Formula  Method  Unit-cell volume (4 atoms) [Å³]
Cu  PBE  47.40